DFT results

crystal & case & theory & frequency of the lowest Γ-point optical mode (negative values denote imaginary frequencies) [cm⁻¹] \\
\hline
B2 MgAu & uniaxial [001] strain of -2.4% & PET-OMat-S (machine-learned potential) & 188.3 \\
BC8 silicon & +2% (001) biaxial strain, out-of-plane dimension fixed & EDIP (force field) & 97.11 \\